Computed values

BaHfAs2 (space group R-3m) by r²SCAN+rVV10 -> states at Fermi level with spin-orbit coupling 0.13 per eV per atom
brannerite-type ZnV2O6 (space group #12), vanadium-on-zinc antisite defect by HSE06 -> transition level above valence band (+3/+2) 1.32 eV, transition level below conduction band (+3/+2) 2.50 eV, transition level above valence band (+2/+1) 1.79 eV, transition level below conduction band (+2/+1) 2.03 eV, transition level above valence band (+1/0) 3.13 eV, transition level below conduction band (+1/0) 0.68 eV
HfTiFe4 (space group F-43m) by r2SCAN -> field gradient Vzz (Hf) 0.00 ×10²¹ V/m², field gradient Vzz (Ti) 0.00 ×10²¹ V/m², field gradient Vzz (Fe) -5.99 ×10²¹ V/m², field gradient's asymmetry (Fe) 0.00
CuAlGeSe4 (space group I-4) by r²SCAN with spin–orbit coupling (remark: The undoped crystal's own electrons and holes change the coefficient by 10 μV/K or more up to 10¹⁸ per cm³ at 900 K, and the second set's often at heavier doping and lower temperature too. Those values hang on the gap, and on giving electrons and holes the same relaxation time. r2SCAN usually makes a gap too narrow. HSE06 gives these bands a gap of 1.95 eV) -> undoped Seebeck coefficient (600 K) -535 μV/K, undoped Seebeck coefficient (900 K) -360 μV/K
tetragonal Ti2MnCoRh2Al2 (space group #115) by r2SCAN -> shear modulus 78.4 GPa, Young's modulus 200 GPa, Poisson ratio 0.27, density 7.06 g/cm³, hydrostatic bulk modulus 146 GPa, universal anisotropy index 1.4
cubic SiN2 (space group #205), point defect Sn_Si, 1 in 16 by optB86b-vdW (remark: doubtful: it includes the strain energy of another functional's geometry) -> substitution energy 4.64 eV
Nb-1212 (Sr2GdCu2NbO8) (space group #140) by r2SCAN -> elastic constant (C11) 308 GPa, elastic constant (C12) 105 GPa, elastic constant (C13) 75.1 GPa, elastic constant (C33) 204 GPa, elastic constant (C44) 58.4 GPa, elastic constant (C66) 107 GPa
monoclinic Lu2O2(O2) (space group #12) by HSE06 -> calculated least direct gap 5.96 eV
trigonal hafnium niobium molybdenum nitride (HfNbMo2N4) (space group #156) by OFR2 -> density of states within about 0.4 eV of the Fermi level 0.488 states/eV per atom
Ag2HfCl6 (space group R-3) by AM05 (remark: doubtful) -> hole mass (harmonic mean over directions) 2.176 m_e
CoPt5As (space group P4/mmm) by r2SCAN -> states at the Fermi level per eV per atom of its element (Co 3d) 0.40, states at the Fermi level per eV per atom of its element (Pt 5d) 0.40, states at the Fermi level per eV per atom of its element (As 4s) 0.030, states at the Fermi level per eV per atom of its element (As 4p) 0.17
hexagonal Hf2CoAl3 intermetallic (space group #194) by r2SCAN -> magnetic moment 0.28 μB per atom
Pr2AuP3 (space group Pnma) by r2SCAN -> formation energy -1.19 eV per atom
cubic titanium hafnium oxide (Ti3HfO) (space group #221) by SevenNet-0 (machine-learned potential) -> formation energy -1.13 eV per atom
TlAc4I5 (space group C2/m) by r²SCAN+rVV10 -> nearest neighbours (Tl–Ac) 3.20 Å, nearest neighbours (Ac–I) 3.38 Å
triclinic Ag2PO4 (space group #2) by r2SCAN -> bulk modulus 63 GPa